When ReS₂Se₄Sn₂ [P3m1, #156] is calculated with r²SCAN+rVV10, the cell volume V (Z = 1) is 211.8 Å³.

When As₂Zr₃ [Pnma, #62] is calculated with r2SCAN meta-GGA, the cell volume is 404.2 Å³ and the number of formula units Z is 4.

When PtSiZr [Pnma, #62] is calculated with DFT-LDA, the conventional cell volume is 190.3 Å³ and the number of atoms in the cell is 12.

When AgCu₄Ti [F4̄3m, #216] is calculated with r2SCAN meta-GGA, the unit cell volume is 315.8 Å³ and the number of atoms in the cell is 24.

We ran DFT (PBEsol) on CoNi₂PtSi₄ [I4mm, #107] and found that its unit cell volume is 190.8 Å³ and its number of formula units Z is 2.

We ran r2SCAN meta-GGA on Al₃N₄Y [Pmc2₁, #26] and found that its conventional cell volume is 935.2 Å³ and its number of atoms in the cell is 80.

We ran HSEsol on CaCl₄Ge₂ [C2/m, #12] and found that its unit cell volume is 349.6 Å³, its number of atoms in the cell is 14 and its volume per atom is 24.97 Å³.

When HgTe₃Y₄ [Cmmm, #65] is calculated with r²SCAN+rVV10, the volume of the conventional unit cell is 462.7 Å³ and the number of atoms in the cell is 16.

We ran r2SCAN meta-GGA on CoPTe [P2₁/c, #14] and found that its unit cell volume (Z = 4) is 204.9 Å³.

We ran r²SCAN+U on F₃OV₂ [P2₁, #4] and found that its unit cell volume is 139.6 Å³ and its number of formula units Z is 2.

When B1 zirconium(III) nitride is calculated with DFT (PBE), the cell volume V (8 atoms) is 97.63 Å³.

When OTiY [P4/nmm, #129] is calculated with HSE06 hybrid DFT, the unit cell volume (Z = 2) is 91.93 Å³.

When Li3Y2Co9O18 [C2/m] is calculated with r2SCAN meta-GGA, the conventional cell volume (Z = 2) is 620.2 Å³ and the volume per atom is 9.690 Å³.

When Hf₂N₃Sc₂ [R3̄m, #166] is calculated with r2SCAN meta-GGA, the conventional cell volume (hexagonal axes, 21 atoms) is 275.5 Å³.

When mu-Nb6Fe7 [R-3m] is calculated with DFT (PBEsol), the unit-cell volume (hexagonal axes, 39 atoms) is 526.4 Å³ and the volume per atom is 13.50 Å³.

When BaO₄SrZr [Pnma, #62] is calculated with HSE06 hybrid DFT, the volume of the conventional unit cell (Z = 4) is 450.2 Å³.